Calculated properties

compound; symmetry; method; remark; cell volume V [Å³]; number of atoms in the cell
hexagonal tantalum diphosphide; P6/mmm, no. 191; PET-MAD-S 1.6 (machine-learned potential); doubtful: it relaxed to a cell whose proportions differ from the given one's by over 8%; 44.40; 3